First-principles data

* NaNi3AlO5 (P21/m): r2SCAN maximum local magnetic moment 1.60 Bohr magnetons, magnetization 0.00 T, energy of the lowest non-ferromagnetic order relative to the ferromagnetic state -113 meV per magnetic atom